First-principles data

| Crystal | Space group | Case | Functional | Result |
|---|---|---|---|---|
| C9H10HoN3O9 | No. 2 | - | r2SCAN+rVV10 | valence-band density-of-states effective mass 9.0 m_0; effective valence band density of states (300 K) 6.7e+20 per cm³; energy separation ΔE to the next valence band 0.08 eV |
| Zr3TaC | Pm-3m | - | SevenNet-l3i5 (machine-learned potential) | bulk modulus B 140 GPa |
| Sr2ZnAsN | No. 11 | - | HSE06 | theoretical minimum direct energy gap 1.54 eV |
| Sr4MnAs4 | No. 137 | - | r2SCAN+rVV10 | g(EF) 0.25 per eV per atom |
| ilmenite-type ZnSnO3 | R-3 | +3.6% uniaxial strain along [0001], other dimensions held | HSE06 | lowest ω_opt(Γ) (< 0 if imaginary) 93.96 cm^-1 |
| CaMgZn | No. 62 | - | r2SCAN | plasma frequency ωp 4.42 eV; root mean square (RMS) electron velocity on the Fermi surface 5.77 ×10⁵ m/s; ρλ 15.6 ×10⁻¹⁶ Ω m²; lowest Drude plasma frequency 3.82 eV; ωp,max 5.41 eV; figure of merit ρλ along the optimal transport axis 11.0 ×10⁻¹⁶ Ω m² |
| aluminate sodalite Cd4Al6O12Te | - | 300 K | r2SCAN | frequency at 50% cumulative lattice thermal conductivity for 100 nm grains 64 cm^-1; frequency at 90% cumulative lattice thermal conductivity for 100 nm grains 326 cm^-1 |
| Sc2CoPdGa4 | No. 38 | - | r2SCAN | plasma frequency ωp 2.94 eV; root mean square (RMS) electron velocity on the Fermi surface 3.35 ×10⁵ m/s; ρλ 21.0 ×10⁻¹⁶ Ω m²; lowest Drude plasma frequency 2.59 eV; ωp,max 3.48 eV; figure of merit ρλ along the optimal transport axis 15.5 ×10⁻¹⁶ Ω m² |